P63/mmc Pt2Si3(10-10) on I-42d AgAlTe2(103) was studied in r2SCAN+rVV10 (remark: this method failed a lab check: work of separation), where its work per unit area to separate the interface into two free surfaces equals 0.97 J/m².

rhombohedral AlF3(10-14)/cubic AlAs(110) was studied in r2SCAN+rVV10, where its work per unit area to separate the interface into two free surfaces equals 0.903 J/m², its closest atomic contact across the interface equals 1.80 Å and its interface dipole barrier equals 1.63 eV.

Ir(111) in contact with AlN(10−10) (wurtzite structure) was studied in r2SCAN+rVV10 (remark: this method failed its lab check), where its reversible work per unit area to separate the interface into two free surfaces equals 2.86 J/m², its work of adhesion (capped at twice the metal surface energy) equals 2.86 J/m² and its Young–Dupré contact angle equals 91 degrees.

Within r2SCAN+rVV10, R-3m Ge4As2Te7(0001) on P63/mmc MoTe2(0001) is found to have a work per unit area to separate the interface into two free surfaces of 0.285 J/m² and a closest atomic contact across the interface of 3.85 Å.

cubic LiBr(100)/rhombohedral MoS2(0001) was studied in r2SCAN+rVV10, where its work per unit area to separate the interface into two free surfaces equals 0.248 J/m², its closest atomic contact across the interface equals 3.61 Å and its interface dipole barrier equals -0.114 eV.

Within r2SCAN+rVV10, orthorhombic AlGaN2(010) [wurtzite (10-10)]/zircon-type TbPO4(110) is found to have a work per unit area to separate the interface into two free surfaces of 0.91 J/m², a closest atomic contact across the interface of 1.97 Å and an interface dipole barrier of -0.14 eV.

Within r2SCAN+rVV10, Pbcn Rh2S3(100) on F-43m ZrCoBi(100) is found to have a work per unit area to separate the interface into two free surfaces of 2.48 J/m², a closest atomic contact across the interface of 2.20 Å and an interface dipole barrier of 1.43 eV.

Within r2SCAN+rVV10, cubic LaRu2(110)/fluorite-type HgF2(110) (remark: this method failed a lab check: work of separation) is found to have a work per unit area to separate the interface into two free surfaces of 4.02 J/m².

Al3Sc(111) on Zr-ended Zr2SnC(0001) (211 MAX structure) was studied in r2SCAN+rVV10, where its reversible work per unit area to separate the interface into two free surfaces equals 3.31 J/m², its work of adhesion (capped at twice the metal surface energy) equals 3.00 J/m², its Young–Dupré contact angle equals 0 degrees and its interlayer distance at the interface equals 2.51 Å.

Within r2SCAN+rVV10, cubic MnS(100)/chalcopyrite AgAlTe2(110) is found to have a work per unit area to separate the interface into two free surfaces of 0.302 J/m², a closest atomic contact across the interface of 2.34 Å and an interface dipole barrier of -0.527 eV.

Within r2SCAN+rVV10, InSe(0001) [P6_3/mmc]/cubic CaO(100) is found to have a work per unit area to separate the interface into two free surfaces of 0.346 J/m², a closest atomic contact across the interface of 3.19 Å and an interface dipole barrier of 0.273 eV.

Fm-3m Pd(111) on P42/mnm ZnSb2O6(100) was studied in r2SCAN+rVV10 (remark: this method failed a lab check: work of separation), where its work per unit area to separate the interface into two free surfaces equals 1.43 J/m².

orthorhombic Cu3Sn(100)/rhombohedral Sr3P2O8(0001) was studied in r2SCAN+rVV10 (remark: this method failed a lab check: work of separation), where its work per unit area to separate the interface into two free surfaces equals 0.54 J/m².

Within r2SCAN+rVV10, C49 ZrSi2(010)/monoclinic Al2O3(100) (remark: this method failed a lab check: work of separation) is found to have a work per unit area to separate the interface into two free surfaces of 0.922 J/m².

cubic LaZn(111)/tetragonal CoPt(101) was studied in r2SCAN+rVV10, where its work per unit area to separate the interface into two free surfaces equals 3.20 J/m², its closest atomic contact across the interface equals 2.30 Å and its work function of LaZn minus that of CoPt equals -2.60 eV.

Within r2SCAN+rVV10, stannite Cu2CdSnTe4(001)/cubic MgSe(100) is found to have a work per unit area to separate the interface into two free surfaces of 0.362 J/m², a closest atomic contact across the interface of 2.46 Å and an interface dipole barrier of 0.442 eV.